Computed values

With r2SCAN+rVV10, we obtain for Cs3LiAuI5 (space group Cm) an energy of formation of -1.32 eV/atom. Calculations on BiB3S6 (space group R3, no. 146) with r2SCAN yield an electronic permittivity of 5.40. Calculations on RbKCl2F2 (space group I4mm, no. 107) with r2SCAN+rVV10 yield a bulk modulus of 26 GPa. Calculations on LaBeSi (lanthanum beryllium silicide) (space group P-6m2, no. 187) with PBE yield a density of 4.81 g/cm³, an energy above competing phases of -26 meV/atom, a cohesive energy of 4.72 eV/atom and a states at Fermi level of 0.74 per eV per atom. With AM05, we obtain for TiTaMo4 intermetallic (space group Amm2, no. 38) ([001] axis strained uniaxially by +0.8%) a density of states within about 0.2 eV of the Fermi level of 0.651 states/eV per atom. Calculations on WMo5N6 (tungsten molybdenum nitride) (space group C2/m, no. 12) (sheared by +4.5% between the [100] and [010] axes) with optB88-vdW yield a density of states within about 0.4 eV of the Fermi level of 0.489 states/eV per atom. Calculations on Ni2PdO3 (nickel palladium oxide) (space group P-3m1, no. 164) with r2SCAN yield a computed least direct gap of 1.07 eV. Calculations on Sn2CGe (space group R3m) (+2% uniaxial strain along [1-100]) with optB88-vdW yield a computed band gap of 0.00 eV. With an optimally tuned hybrid with spin-orbit coupling, we obtain for Ca2HfO4 (calcium hafnium oxide) (space group P21/c, no. 14) a computed band gap of 6.99 eV. With GFN1-xTB (tight binding), we obtain for YGa3N4 (space group Pm) (remark: doubtful: it relaxed to a cell whose proportions differ from the given one's by over 8%) a volume of 12.1 Å³/atom. With PBEsol with the coupling to phonons, we obtain for La3Ge (lanthanum germanide) (space group Cmcm, no. 63) a Sommerfeld coefficient γ of 26.11 mJ/(mol K²). Calculations on Mg4NiGeH4 (space group P-42m, no. 111) with r2SCAN+rVV10 yield an energy of formation of -0.27 eV/atom. Calculations on ScAlN2 (scandium aluminum nitride) (space group P3m1, no. 156) ((0001) in-plane biaxial strain of +2.4%) with PBEsol yield a lowest optical phonon at the zone centre (negative if imaginary) of 233.5 cm⁻¹, a mean lattice thermal conductivity at 300 K of 58.06 W/(m K), a lattice thermal conductivity across the c axis at 300 K of 57.84 W/(m K), a lattice thermal conductivity along the c axis at 300 K of 58.52 W/(m K) and a mean lattice thermal conductivity at 300 K with a single isotope of each element of 58.09 W/(m K). Calculations on Al (space group Fm-3m) (+0.8% biaxial strain in the (111) plane) with r2SCAN yield a resistivity times mean free path, ρλ (in the basal plane) of 5.300 10⁻¹⁶ Ω m², a resistivity times mean free path, ρλ (along c) of 5.424 10⁻¹⁶ Ω m², an energy relative to the unstrained cell of 1.111 meV/atom and a mean in-plane stress, positive in tension of 1.375 GPa. With r2SCAN, we obtain for Co8H (cobalt hydride) (space group P-3m1, no. 164) a density of 8.89 g/cm³, a cohesive energy of 4.43 eV/atom and a states at Fermi level of 0.59 per eV per atom. Calculations on NiMn(TeO3)2 (space group P21/c) with a study of an altermagnet's splitting in HSE06 (with r2SCAN+U's k-mesh correction) (remark: from a coarse k-mesh) yield a mean altermagnetic splitting in HSE06 of 0.048 eV.